Computed values

At the r2SCAN+rVV10 level, PtTaSe4 in P2/m shows a cell volume V of 136.8 Å³ and a number of formula units Z of 1.

According to r2SCAN+rVV10, AlSe2 in P-3m1 has a cell volume V (Z = 1) of 62.46 Å³.

According to DFT (r2SCAN), CaSrLi2Sb2 in P-3m1 has a cell volume V of 158.0 Å³, a number of atoms in the cell of 6 and a volume per atom of 26.33 Å³.

According to DFT-PBE, VTiSrBaO6 in Pmmm has a cell volume V of 123.2 Å³ and a number of atoms in the cell of 10.

At the PET-OMAD-S (machine-learned potential) level, ordered Sn0.6Si0.1Ge0.3 in R3m shows a cell volume V (hexagonal axes) of 881.6 Å³, a number of atoms in the cell of 30 and a volume per atom of 29.39 Å³.

According to PET-MAD-S 1.6 (machine-learned potential), ZnTl2MgF6 in Fm-3m has a cell volume V (40 atoms) of 548.6 Å³ and a volume per atom of 13.72 Å³.

According to DFT (r2SCAN), Fe2UO6 in P21/c has a cell volume V of 232.7 Å³ and a number of formula units Z of 2.

According to DFT-PBEsol, HfNbCSn in P-3m1 has a cell volume V of 129.8 Å³ and a number of formula units Z of 2.

According to PBE+D3, C5H2N3Cl in P1 has a cell volume V of 146.3 Å³ and a number of atoms in the cell of 11.

At the DFT (r2SCAN) level, HfGd3O in P-4m2 shows a cell volume V (5 atoms) of 116.6 Å³ and a volume per atom of 23.33 Å³.

According to DFT (r2SCAN), AlGa3O6 in P-1 has a cell volume V of 203.4 Å³, a number of formula units Z of 2 and a volume per atom of 10.17 Å³.

At the hybrid DFT (HSE06) level, Sc6SiTe4S in C2/m shows a cell volume V (Z = 2) of 558.4 Å³.